Calculations on orthorhombic Y3Ag2AuMg3 (Amm2) with GGA-PBEsol yield a unit-cell volume of 402.3 Å³, a number of atoms in the cell of 18 and a volume per atom of 22.35 Å³.
Calculations on orthorhombic TiSnS4 (Imma) with PET-OMat-S (machine-learned potential) yield a volume of the unit cell of 536.2 Å³ and a number of formula units Z of 4.